Formula, Symmetry, Method, Result
monoclinic C12H9NOS2, P21/c, HISS, theoretical E_g^dir 3.994 eV; hole eff. mass (directional harmonic avg.) 1.975 m₀
trigonal Cd5 Mg1 S2 Te4, P3m1, HSE06 hybrid DFT, theoretical E_g^dir 1.073 eV